DFT results

| Formula | Space group | System | Method | Longest distance from Se to its first shell of neighbours [Å] | Strain normal to the (001) plane [%] |
|---|---|---|---|---|---|
| VSnS3Se | Ima2 | +1% biaxial strain in the (001) plane | DFT-PBEsol | 2.903 | -0.451 |